Y5Ir2Sn [I4/mcm, tetragonal] by DFT (r2SCAN) => calculated energy band gap 0.0 eV
TiRhAg2 [I4/mmm, tetragonal] by DFT-PBEsol => lowest q = 0 optical phonon frequency ν_opt (minus sign if imaginary) 76.09 cm-1